| Compound | Space group | Case | Theory | Remark | Result |
|---|---|---|---|---|---|
| Sb2B3N3Te2Br2 | P321 | - | r²SCAN+rVV10 | - | net magnetic moment μ 0.00 Bohr magnetons per atom |
| GeMnNa₂O₄ | Pc | - | r²SCAN+U and HSE06 | - | maximum thickness-shear electromechanical coupling coefficient k² 22.5 %; thin-film piezo coefficient e31f (max.) 0.99 C m⁻²; highest figure of merit for piezoelectric energy harvesting 15.3 GPa |
| VNi2Zn | P4/mmm | (110) surface, 5.4 Å film | PET-OMat-S (machine-learned potential) | - | surface energy σ 2.21 J/m2 |
| Br₆GaIn₃Na₂ | C2/m | - | r²SCAN+rVV10 | - | theoretical energy gap 1.73 eV |
| BaCuMnS₃ | Cmcm | - | DFT (r2SCAN) | - | occupation n_3p per S atom 5.1; S 3p-band center vs. EF (occupied states) -3.08 eV |
| a-Si₀.₅B₀.₃K₀.₂Ox | - | - | r²SCAN+rVV10 | a learned potential made the glass; this method failed its lab check; its conductivities tend to be low | vibrational thermal conductivity at 100 K in the Allen–Feldman model 0.341 W/m-K; vibrational thermal conductivity at 150 K in the Allen–Feldman model 0.450 W/m-K; vibrational thermal conductivity at 200 K in the Allen–Feldman model 0.528 W/m-K; vibrational thermal conductivity at 250 K in the Allen–Feldman model 0.586 W/m-K; vibrational thermal conductivity at 400 K in the Allen–Feldman model 0.695 W/m-K; vibrational thermal conductivity at 500 K in the Allen–Feldman model 0.738 W/m-K |
| As₄Mg₃Ni₄ | Immm | - | DFT (r2SCAN) | - | elastic stiffness constant C11 198 GPa; elastic stiffness constant C12 68.8 GPa; elastic stiffness constant C13 75.2 GPa; elastic stiffness constant C22 211 GPa; elastic stiffness constant C23 75.5 GPa; elastic stiffness constant C33 199 GPa |
| GaSe₅Y₅ | C2/m | - | r²SCAN+rVV10 | - | imaginary part of the interband dielectric function at 3 eV 6.1; imaginary part of the interband dielectric function at 5 eV 6.2 |